First-principles data

Compound & Space group & Method & Remark & Result \\
\hline
monoclinic dichromium pentafluoride & C2/c & revPBE & other calculations of this phase find no net moment & total magnetic moment per formula unit 7.0 μB \\
Fe3Si & Pm-3n & SCAN & - & net magnetic moment 7.55 μB/formula unit \\
Si2O3S2 & C2/c & r²SCAN & - & total magnetic moment per formula unit 0.00 μB \\
trigonal As₂MnNi & P3̄m1 & PBE & not the ground state & magnetic moment 2.34 μB/formula unit \\
cubic AlPt₂Zr & Fm3̄m & r²SCAN & - & total magnetic moment per formula unit 0.00 μB \\
tetragonal Ag₃Al₄Co & P4/mmm & PBEsol & another spin order may be lower & net moment 0.52 μB/formula unit \\
tetragonal FeNbPt₁₄ & P4/mmm & r²SCAN & - & net magnetic moment 0.00 μB/formula unit \\
rhombohedral In₄Pt & R3̄m & r²SCAN & - & magnetic moment 0.00 μB/formula unit \\
tetragonal CsTaTe₄Tl₂ & I4̄2m & r2SCAN+rVV10 & - & net magnetic moment per formula unit 0.00 μB \\
Au2MnSn & Fm-3m & PBE & - & net magnetic moment 4.18 μB per formula unit \\
orthorhombic FeH₄Pu & Cmcm & r²SCAN & - & total spin moment 0.00 μB per formula unit \\
LaPtNbO6 & F-43m & r²SCAN & - & total spin moment 0.00 μB per formula unit \\
tetragonal LaMnOSb & P4/nmm & r²SCAN & - & magnetic moment per formula unit 0.00 μB \\
tetragonal As₂Li₃Mn₂ & P4mm & r²SCAN & - & net magnetic moment 0.00 μB/formula unit \\
orthorhombic N₁₂Th₃W₄ & Amm2 & r²SCAN & - & total magnetic moment per formula unit 0.00 μB \\
tetragonal Mo₂PdV₃ & P4/mmm & r²SCAN & - & total spin moment 0.00 μB per formula unit \\
VCr3Se3S3 & P1 & PBEsol & not the ground state & total spin moment 9.77 μB/formula unit \\
TiFe6Co & I4/mmm & r²SCAN & - & magnetic moment per formula unit 15.0 μB \\
trigonal B₈Nb₅O₂ & P3̄m1 & r²SCAN & - & total spin moment 0.00 μB/formula unit \\
MnZn2P2 & P-3m1 & r²SCAN & - & net moment 0.00 μB per formula unit \\
RbMg4As3 & P4/mmm & r²SCAN & - & magnetic moment per formula unit 0.00 μB \\
orthorhombic CoZnZr & Imma & r²SCAN & - & net moment 0.86 μB/formula unit \\
monoclinic F₁₂Hg₃Ta₂ & C2/m & HSE06 & - & total magnetic moment 0.00 μB/formula unit \\
orthorhombic Co₂Rh₆Ru & Immm & r²SCAN & another spin order may be lower & net moment 3.55 μB per formula unit \\
cubic Ba₂MnO₆Ti & Fm3̄m & PBEsol & not the ground state & magnetic moment 3.0 μB/formula unit \\
tetragonal Ba₃Fe₂O₅P₂Sc₂ & I4/mmm & r²SCAN & - & total magnetic moment per formula unit 0.00 μB \\
Cu2HgIn2S5 & C2221 & HSE06 & - & total spin moment 0.00 μB/formula unit \\
orthorhombic BiSc₂Te & Pbcm & r²SCAN & - & total magnetic moment 0.00 μB/formula unit \\
CaCu2In & Pmma & r²SCAN & - & magnetic moment 0.00 μB/formula unit \\
monoclinic CrIn₂Te₆ & C2/c & r2SCAN+rVV10 & - & magnetic moment 0.00 μB per formula unit \\
hexagonal Mn₁₂P₇Zr₂ & P6̄ & r²SCAN & - & magnetic moment per formula unit 0.00 μB \\
tetragonal Cu₄MnTe₄ & I4̄2m & r²SCAN & - & magnetic moment 3.69 μB per formula unit \\